Simulation summary

r2SCAN meta-GGA predicts that Si7C in P-4m2 (-2.4% isotropic strain within the (110) plane) has a lowest ω_opt(Γ) (< 0 if imaginary) of 113.5 cm-1, a κ_l,avg (300 K) of 41.22 W m-1 K-1, a κ_L perpendicular to c at 300 K of 44.10 W m-1 K-1, a lattice thermal conductivity in the c direction at 300 K of 35.45 W m-1 K-1 and a directionally averaged lattice thermal conductivity at 300 K without isotope scattering of 42.45 W m-1 K-1.
r2SCAN meta-GGA predicts that LaF in P-3m1 (NM calculation) has a calculated bandgap of 0.00 eV.
r2SCAN meta-GGA gives Pd4GaSn in Pmn2_1 a volume of 15.8 Å³/atom.
r2SCAN+rVV10 predicts that BaAuP in Cmcm has an interband part of Im ε(ω) at a photon energy of 0.5 eV of 2.9, an interband part of Im ε(ω) at a photon energy of 0.75 eV of 2.3, an interband part of Im ε(ω) at a photon energy of 1 eV of 3.8, an interband part of Im ε(ω) at a photon energy of 1.25 eV of 5.2, an interband part of Im ε(ω) at a photon energy of 1.5 eV of 7.0 and an interband part of Im ε(ω) at a photon energy of 2 eV of 8.6.
r2SCAN meta-GGA gives La3Pd7Ag2 in R-3m a ΔH_f of -0.67 eV/atom.
HSE06 hybrid DFT predicts that K2PdS8O26(001) in P-1 (top layer O, then O and K, from the bulk band edges) has an E_vac − E_CBM of 4.24 eV.
DFT (PBEsol) gives Ti3P(130) in Cmcm a surface energy σ of 2.08 J/m^2.
DFT (PBEsol) predicts that CuCd2InS4 in I-42m has a lowest ω_opt(Γ) (< 0 if imaginary) of 61.19 cm-1.
r2SCAN meta-GGA gives La12ScIn3 in P4/mmm a La–In nearest-neighbor distance of 3.57 Å, a distance between nearest lanthanum atoms of 3.59 Å and a La–Sc nearest-neighbor distance of 3.61 Å.
optB86b-vdW predicts that MnFe4Pt3Ni4 in Pmmm (remark: doubtful: it includes the strain energy of another functional's geometry) has a ΔH_f of -0.13 eV/atom.
r2SCAN meta-GGA gives a neutral Mg-site vacancy in MgPd2Zn in P4/mmm (32-atom supercell) an average displacement of first-nearest-neighbor atoms away from the defect site of -0.034 Å and a maximum change in position of a host atom of 0.144 Å.
DFT-LDA gives CrGe2 in P6_222 a volume of 13.2 Å³/atom.
r2SCAN with HSE06 band edges predicts that Nb3Ge in contact with Ge(110) has an n-type Schottky barrier of 0.53 eV and a p-type Schottky barrier of 0.13 eV.
r2SCAN+rVV10 with HSE06 band edges predicts that Ce substituting for Cd in Ag2CdSnSe2S2 in Fmm2 (at the defect's most favorable μ limit) (remark: further charges may be stable) has a formation energy (charge +1, Fermi level at VBM) of 1.01 eV.
r2SCAN meta-GGA predicts that HfZrFe in C2/m has a ρλ figure of merit along the worst transport axis of 38.4 ×10⁻¹⁶ Ω m².
r2SCAN+D3(BJ)-ATM gives Sc2AgCu in Cmcm a density of states N(E) averaged over approximately E_F ± 0.2 eV of 0.668 states/eV per atom.
PET-MAD-S 1.6 (machine-learned potential) predicts that YZnIn in Imm2 (remark: without LO-TO splitting) has a highest Γ-point phonon frequency of 188 cm-1.
r2SCAN+rVV10 predicts that Al0.74Y0.15Ti0.11O1.555 glass (remark: a learned potential made the glass; this method failed its lab check; its conductivities tend to be low) has an Allen–Feldman thermal conductivity κ_AF at T = 100 K of 0.507 W m-1 K-1, an Allen–Feldman thermal conductivity κ_AF at T = 150 K of 0.786 W m-1 K-1, an Allen–Feldman thermal conductivity κ_AF at T = 200 K of 1.00 W m-1 K-1, an Allen–Feldman thermal conductivity κ_AF at T = 250 K of 1.16 W m-1 K-1, an Allen–Feldman thermal conductivity κ_AF at T = 400 K of 1.43 W m-1 K-1 and an Allen–Feldman thermal conductivity κ_AF at T = 500 K of 1.51 W m-1 K-1.
r2SCAN with HSE06 band edges predicts that Cl substituting for S in Th2S5 in Pbcn (4c (0, 0.75, 0.25)) (remark: further charges may be stable) has a (+/-) transition level above the valence band of 2.20 eV, a (+/-) transition level below the conduction band of 0.53 eV, a (-/3-) transition level above the valence band of 2.24 eV and a (-/3-) transition level below the conduction band of 0.50 eV.
r2SCAN meta-GGA gives L10 VPt (remark: without LO-TO splitting) a highest Γ-point phonon frequency of 228 cm-1.
HSE06 hybrid DFT gives CuMg14VO16 in Pmmm a calculated band gap in one spin channel of 4.79 eV.
r2SCAN meta-GGA gives Ca4HfZrO8 in Pbam a volume of 13.2 Å³/atom.
r2SCAN meta-GGA gives Ag2CdSiTe4 in I-42m a lowest ω_opt(Γ) (< 0 if imaginary) of 28.50 cm-1.
r2SCAN meta-GGA predicts that zincblende GaN (300 K) has a frequency below which phonons contribute 50% of κ_L of 146 cm-1 and a frequency below which phonons contribute 90% of κ_L of 229 cm-1.
r2SCAN meta-GGA predicts that Ti12CuSn3 in Pmmm has an average Bader volume per Ti atom of 14.3 Å^3, an average Bader volume per Cu atom of 22.1 Å^3 and an average Bader volume per Sn atom of 28.3 Å^3.
r2SCAN meta-GGA predicts that PtZn in contact with ZnO(10-10) has a specific interface energy γ_i of 1.46 J/m^2.
r2SCAN meta-GGA gives Ba2RhPdIn6 in Immm a reflectance (λ = 450 nm) of 57 %, a reflectance (λ = 550 nm) of 61 %, a reflectance (λ = 633 nm) of 63 % and a reflectance (λ = 650 nm) of 62 %.
r2SCAN+rVV10 gives In3AlSb4(110) in P-43m (top layer In2Sb2, then InAlSb2, from the bulk band edges) a surface ionization potential (IP) of 4.80 eV.
r2SCAN meta-GGA predicts that Er5Pt2Bi in I4/mcm has a Fermi-level density of states g(E_F) in the presence of SOC of 0.71 per eV per atom.
r2SCAN meta-GGA predicts that Mn2Ni5Sn in Pbam has an average Bader volume per Mn atom of 10.8 Å^3, an average Bader volume per Ni atom of 12.4 Å^3 and an average Bader volume per Sn atom of 16.2 Å^3.
r2SCAN+rVV10 gives amorphous La46Hf38Si16 oxynitride with 6% N (remark: a learned potential made the glass) a mass density ρ_m of 6.853 g cm⁻³, an elastic modulus of 96.378 GPa, a mean cation coordination number of 6.154, an avg. bond length of 2.269 Å and an E_form of -3.520 eV/atom.
r2SCAN+U gives Fe2(SeO3)3·H2O in P21/c a convex hull distance ΔE_hull of 0.0 meV/atom and a mass per unit volume of 3.75 g cm⁻³.